formula & symmetry & functional & mean phonon frequency (Zr) [cm-1] & mean phonon frequency (Mo) [cm-1] & mean phonon frequency (Co) [cm-1] \\
\hline
Zr$_9$Mo$_4$Co & P6$_3$/mmc & r2SCAN meta-GGA & 144 & 165 & 159 \\